DFT results

NbPd6Ga in P4/mmm / HSE06 / density of states within about 0.2 eV of the Fermi level: 0.174 states/eV per atom
Pd2AuSn in No. 123 / SCAN+rVV10 / density of states within about 0.2 eV of the Fermi level: 0.625 states/eV per atom
Lu2AgSn in No. 225 / SCAN / density of states within about 0.2 eV of the Fermi level: 0.815 states/eV per atom / mean Fermi velocity: 3.927 10⁵ m/s
ZrPt8 in No. 139 / LDA / density of states within about 0.2 eV of the Fermi level: 0.941 states/eV per atom
Ca2InBi5 in No. 139 / vdW-DF2 / density of states within about 0.2 eV of the Fermi level: 0.614 states/eV per atom
Ni3SnN in Pm-3m, +3% biaxial strain in the (111) plane / HISS / density of states within about 0.2 eV of the Fermi level: 0.335 states/eV per atom / energy relative to the unstrained cell: 9.121 meV/atom / mean in-plane stress, positive in tension: 4.664 GPa
Nb5Rh in No. 12 / PBEsol / density of states within about 0.2 eV of the Fermi level: 0.645 states/eV per atom
TiNbAl6 in P4/mmm / HSE06 / density of states within about 0.2 eV of the Fermi level: 0.221 states/eV per atom / shear modulus (Hill average): 107.3 GPa / Young's modulus (Hill average): 250.4 GPa / elastic constant C11: 238.2 GPa / elastic constant C12: 99.68 GPa / elastic constant C13: 46.82 GPa
Zr6IrSb2 in No. 189, +2.4% (0001) biaxial strain / PBEsol / density of states within about 0.2 eV of the Fermi level: 0.697 states/eV per atom / energy relative to the unstrained cell: 17.07 meV/atom / mean in-plane stress, positive in tension: 5.405 GPa
MoZn2 in No. 166 / HSE06 / density of states within about 0.2 eV of the Fermi level: 0.388 states/eV per atom / mean Fermi velocity: 5.260 10⁵ m/s
Pd5PbSb in No. 123 / r²SCAN / density of states within about 0.2 eV of the Fermi level: 0.445 states/eV per atom
Ta2Au2In in I4/mmm / BEEF-vdW / density of states within about 0.2 eV of the Fermi level: 0.842 states/eV per atom